DFT results

crystal, space group, method, remark, result
Cd5MgS4Se2, "P-3m1, #164", DFT (PBEsol), -, conventional cell volume (Z = 1) 242.0 Å³
zinc hafnium nitride (ZnHfN2), "P3m1, #156", DFT-LDA, -, conventional cell volume 46.22 Å³; number of formula units Z 1; volume per atom 11.55 Å³
Au-Ag compound AuAg2, "C2/m, #12", CHGNet 0.3.0 (machine-learned potential), -, conventional cell volume (Z = 4) 215.6 Å³
magnesium mercury zinc oxide (MgHgZn2O4), "P3m1, #156", DFT-LDA, -, conventional cell volume (8 atoms) 99.63 Å³; volume per atom 12.45 Å³
manganosite (manganous oxide), -, DFT (PBE), not the ground state, conventional cell volume (8 atoms) 88.36 Å³
Hf3NbC4, P4/mmm, SCAN, -, conventional cell volume (8 atoms) 96.08 Å³
CsCl-type rubidium bromide, -, PET-MAD-S 1.6 (machine-learned potential), -, conventional cell volume 70.91 Å³; number of atoms in the cell 2
RbY5Po8, C2/m, r²SCAN+rVV10, -, conventional cell volume (Z = 2) 1080 Å³
VCl2F2, "P2/c, #13", r²SCAN+U+rVV10, -, conventional cell volume (10 atoms) 189.7 Å³
V6SiAs, "Pm-3, #200", r2SCAN meta-GGA, -, conventional cell volume 103.4 Å³; number of atoms in the cell 8; volume per atom 12.92 Å³
barium nickel fluoride (BaNi2F6), "Pnma, #62", r²SCAN+U, -, conventional cell volume 501.1 Å³; number of formula units Z 4; volume per atom 13.92 Å³
Y6Ge2Te3Se, C2/m, r²SCAN+rVV10, -, conventional cell volume 647.5 Å³; number of atoms in the cell 24
titanium tungsten boride (TiWB2), "Amm2, #38", SevenNet-l3i5 (machine-learned potential), -, conventional cell volume (8 atoms) 83.06 Å³; volume per atom 10.38 Å³
Zn2STe, "P3m1, #156", r2SCAN meta-GGA, -, conventional cell volume 95.72 Å³; number of formula units Z 1
LiGaSnS4, I-4, r2SCAN meta-GGA, -, conventional cell volume 328.3 Å³; number of atoms in the cell 14
KNdTeSe, "R3m, #160", r²SCAN+rVV10, -, conventional cell volume (hexagonal axes) 402.8 Å³; number of formula units Z 3
mercury magnesium oxide (HgMg3O4), "P-4m2, #115", HSE06 hybrid DFT, -, conventional cell volume 104.8 Å³; number of atoms in the cell 8
trigonal Te, P3121, PBE+D3(BJ), -, conventional cell volume 95.69 Å³; number of atoms in the cell 3
InSbTe2Se, "P21/m, #11", SCAN+rVV10, -, conventional cell volume (10 atoms) 337.8 Å³; volume per atom 33.78 Å³
scandium aluminum nitride (ScAl2N3), "P63mc, #186", r2SCAN meta-GGA, -, conventional cell volume (Z = 2) 140.2 Å³
indium gold antimonide (InAu2Sb), "P4/mmm, #123", PET-OMAD-S (machine-learned potential), -, conventional cell volume 90.06 Å³; number of formula units Z 1
B5N3PAs, "Imm2, #44", r2SCAN meta-GGA, -, conventional cell volume 166.5 Å³; number of atoms in the cell 20; volume per atom 8.325 Å³
niobium tantalum carbide (Nb4TaC4), "I4/m, #87", DFT (PBEsol), -, conventional cell volume 216.3 Å³; number of formula units Z 2; volume per atom 12.02 Å³
Y-Ir-Ga compound YIrGa2, "Cmcm, #63", r2SCAN meta-GGA, -, conventional cell volume 292.3 Å³; number of formula units Z 4